{"formula": "NaBeAs", "sg": "P-6m2, #187", "xc": "LDA", "cell volume [Å³]": 54.39, "number of formula units Z": 1}
{"formula": "LaAgOSe", "sg": "P4/nmm, #129", "xc": "MACE-MPA-0 (machine-learned potential)", "cell volume [Å³]": 161.1, "number of atoms in the cell": 8}
{"formula": "P2FeGaO6", "sg": "R3m, #160", "xc": "MACE-MPA-0 (machine-learned potential)", "cell volume (hexagonal axes, 30 atoms) [Å³]": 405.5}
{"formula": "Ca3SiO", "sg": "Pm-3m, #221", "xc": "r²SCAN", "cell volume (5 atoms) [Å³]": 103.5}